Computed values

Crystal & Space group & System & Theory & Remark & Result \\
\hline
orthorhombic Nb3WMo2 & Imma & - & DFT-r2SCAN & - & energy of formation -0.10 eV per atom \\
In2TeS4 & C2/m & - & PET-OMat-S+D3(BJ) (machine-learned potential) & - & shear modulus (Hill average) 10.38 GPa; Young's modulus (Hill average) 26.28 GPa; Poisson's ratio (Hill average) 0.266 \\
monoclinic C14H4N2O8Pb2 & C2/c & - & r2SCAN+rVV10 & - & field gradient Vzz (Pb) -23.7 ×10²¹ V/m²; field gradient's asymmetry (Pb) 0.49; field gradient Vzz (N) -7.57 ×10²¹ V/m²; field gradient's asymmetry (N) 0.28; quadrupole coupling size (N) 3.74 MHz; highest NQR line (N) 3.06 MHz \\
tetragonal Sr4SnTe5 & I4/mmm & - & DFT-PBEsol & without LO-TO splitting & top optical phonon 141 cm⁻¹ \\
Ti2CuH2 & I4/mmm & - & DFT-r2SCAN & - & mean Bader basin volume (Ti) 10.2 Å³; mean Bader basin volume (Cu) 18.2 Å³; mean Bader basin volume (H) 5.7 Å³ \\
hexagonal YAl3C3 & P63/mmc & - & DFT-r2SCAN & - & highest mode slope 6.9 cm-1/GPa; highest mode Gruneisen parameter 1.34; least Gruneisen parameter of modes from 50 cm-1 0.86; bulk modulus 167 GPa \\
monoclinic MnVF5 & C2/c & (001) slab, terminated by a half-occupied layer of MnF over F, from the bulk band edges & r2SCAN+U & - & surface ionization energy 6.32 eV \\
tetragonal CuZnSn2As4 & I-4 & - & r2SCAN+rVV10 & - & interband ε2 (0.5 eV) 1.9; interband ε2 (0.75 eV) 6.4; interband ε2 (1 eV) 11; interband ε2 (1.25 eV) 5.6; interband ε2 (1.5 eV) 3.7; interband ε2 (2 eV) 9.0 \\
Ta3Co2Cu & P4/mmm & - & DFT-r2SCAN & - & calculated band gap 0.00 eV \\
orthorhombic RhNi3 & Pmmn & - & DFT-PBEsol & - & energy of formation 0.04 eV per atom \\
orthorhombic Ni2BO4 & Pnma & - & r2SCAN+U & - & largest atomic moment 1.67 μB; magnetisation 0.57 T; lead of parallel spins over the best other order 2 meV per magnetic atom \\
trigonal Ba3NiSn2O9 & P-3m1 & - & r2SCAN+U & - & elastic constant (C11) 238 GPa; elastic constant (C12) 61.9 GPa; elastic constant (C13) 50.5 GPa; elastic constant (C33) 209 GPa; elastic constant (C44) 72.2 GPa; elastic constant (C14) 2.2 GPa \\
Ta2V3Ga & R-3m & - & DFT-r2SCAN & - & mean Bader basin volume (Ta) 17.9 Å³; mean Bader basin volume (V) 12.6 Å³; mean Bader basin volume (Ga) 16.0 Å³ \\
Cu7Te & Fm-3m & - & vdW-DF3-opt1 & - & calculated band gap 0.00 eV \\
Ca3YIn12 & P4/mmm & - & DFT-r2SCAN & - & resistivity times mean free path along worst axis 14.2 ×10⁻¹⁶ Ω m² \\
hexagonal TiNiAl & P63/mmc & - & HISS & - & density of states within about 0.2 eV of the Fermi level 0.414 states/eV per atom \\
trigonal HfVSi2C4 & P3m1 & - & DFT-PBEsol & - & energy of formation -0.02 eV per atom \\
Cs2KFeF6 & Fm-3m & (111) surface, ending in half a plane of K over Cs, from the bulk band edges & DFT-HSE06 & - & surface ionization energy 6.30 eV \\
orthorhombic CH4CsN3 & Pnma & - & r2SCAN+rVV10 and r2SCAN & - & hole Frohlich coupling 10.6; mean longitudinal polar phonon 22 meV \\
Sr13Ni2 & P-1 & - & DFT-r2SCAN & - & field gradient Vzz (Ni) -0.41 ×10²¹ V/m²; field gradient's asymmetry (Ni) 0.32; quadrupole coupling size (Ni) 1.59 MHz; highest NQR line (Ni) 0.809 MHz \\
monoclinic KNH2 & P21/m & - & derived from HSE06, and from the study of self-trapping (r2SCAN+rVV10, with the carrier's self-interaction removed), with any spin-orbit correction & - & calculated band gap, with any spin-orbit shift, less the depth of the self-trapped hole's level 1.91 eV \\
hexagonal La3Mg3PdIn2 & P-62m & - & DFT-r2SCAN & - & states at the Fermi level 0.84 per eV per atom \\
tetragonal CaNi2P2 & I4/mmm & v(Ca) migration, path: the easiest & r2SCAN on a learned potential's paths & - & migration barrier 3.30 eV \\
ZrNb2Sn & Cmcm & - & DFT-r2SCAN & - & mean interband ε2 from 800 to 2500 nm 36 \\